ZnGaSnSb3 [I4mm] was studied in r2SCAN+rVV10, where its total magnetic moment equals 0.00 μB per formula unit.
Within r²SCAN, AgBaAs [P-6m2] is found to have a total magnetic moment of 0.00 μB/formula unit.
Cu9CoPt2 [P4/mmm] was studied in PW91 (remark: another spin order may be lower), where its total magnetic moment per formula unit equals 1.54 Bohr magnetons.
MnCu3O4 [C2/m] was studied in r2SCAN+U, where its total magnetic moment equals 0.00 μB per formula unit.